DFT results

compound & space group & case & functional & result \\
\hline
monoclinic NbVB8 & C2/m & at 3 GPa & DFT (r2SCAN) & lowest optical phonon at the zone centre (negative if imaginary) 232.9 cm⁻¹ \\
SrZnCdF6 & P312 & - & DFT-PBEsol & lowest optical phonon at the zone centre (negative if imaginary) 62.18 cm⁻¹; mean electronic relative permittivity 2.350; long-wavelength refractive index (mean over directions) 1.533 \\
tetragonal CGe2Si5 & I-42m & +2.25% [110]/[001] shear strain & PET-OMat-S+D3(BJ) (machine-learned potential) & lowest optical phonon at the zone centre (negative if imaginary) 136.9 cm⁻¹ \\
orthorhombic ZrAg5 & Cmmm & - & DFT (r2SCAN) & lowest optical phonon at the zone centre (negative if imaginary) 83.44 cm⁻¹ \\
orthorhombic ordered ScSi0.5Ge0.5 & Amm2 & +1.12% [010]/[001] shear strain & PET-OMAD-S (machine-learned potential) & lowest optical phonon at the zone centre (negative if imaginary) 146.7 cm⁻¹ \\
monoclinic Ta5Au & C2/m & - & DFT-PBEsol & lowest optical phonon at the zone centre (negative if imaginary) 94.45 cm⁻¹ \\
Mg5S3Te2 & I-4m2 & - & DFT (r2SCAN) & lowest optical phonon at the zone centre (negative if imaginary) 43.76 cm⁻¹ \\
In3GaP3As & Cm & - & DFT (r2SCAN) & lowest optical phonon at the zone centre (negative if imaginary) 51.42 cm⁻¹ \\